Simulation summary

We ran r2SCAN on Sr2AlTiS5 [Cmc21] and found that its spontaneous polarization is 34.1 μC cm⁻², its barrier height for polarisation switching, upper bound is 152 meV per atom, its polar double-well depth (upper bound) is 152 meV per atom, its intrinsic coercive field Ec (upper bound) is 80.1 MV/cm and its energy difference ΔE (non-polar reference minus polar structure) is 152 meV per atom.